Computed values

Calculations on Ag3HgVO4 in P1 with r²SCAN+U yield a cell volume per atom of 15 Å³/atom. Calculations on GdOs2B2 in Fddd with r2SCAN yield an electronic DOS at the Fermi energy of 0.29 per eV per atom. With r2SCAN, we obtain for MoPt4 in I4/m a density of states within about 0.4 eV of the Fermi energy of 0.861 states/eV per atom. With r2SCAN, we obtain for Ag3VS4 in Pmn2_1 a mh* (∥ b) of 0.71 m_0, an a-axis hole effective mass of 0.75 m_0 and a m*h,∥c of 1.4 m_0. Calculations on CuMgCr4Se8 in F-43m (at 300 K) with r2SCAN (remark: metallic, and in good metals electrons carry most of the heat; the lattice part leaves out scattering by electrons, so may be too high) yield a κ_lat of 7.8 W/(m K), a κL (isotopically pure) of 7.9 W/(m K), a κ_lat (grain size 100 nm) of 3.8 W/(m K), a phononic thermal diffusivity of 4.2 mm²/s, an isochoric heat capacity per unit volume of 1.84 MJ/(m³ K) and a heat-capacity-weighted anharmonic phonon linewidth as a percentage of frequency of 0.85. Calculations on LaSnSbO6 in P312 with r2SCAN yield an average total dielectric constant (electronic + ionic) of 13.4, an average polar optical phonon (POP) energy of 57 meV and an average phonon energy ⟨ħω⟩ of 45 meV. With r2SCAN, we obtain for Zr4Cu3Zn in P4/mmm a net spin moment of 0.3 μB/atom. Calculations on CaPd5In7 in Imm2 with r2SCAN yield an intraband plasma frequency of 3.79 eV, an rms electron group velocity at EF of 5.28 ×10⁵ m/s, a ρ0λ product of 19.3 ×10⁻¹⁶ Ω m², a minimum unscreened plasma frequency of 3.37 eV, a largest intraband plasma frequency of 4.30 eV and a ρ0λ along the best axis of 16.6 ×10⁻¹⁶ Ω m².